Calculated properties

r²SCAN predicts that CaLaAu2Ge2 in P-3m1, No. 164 has an energy of formation of -0.86 eV/atom.

r2SCAN+U predicts that cesium superoxide (CsO2) in Pnma, No. 62 has an energy of formation of -1.06 eV/atom. As measured, Cs2O4 (I4/mmm) has a formation enthalpy of -137.64 kcal/mol.